- Li4MoB4 (P-3m1): isotropic Eliashberg theory in PBEsol superconducting Tc within the isotropic approximation to Eliashberg theory 0.9 K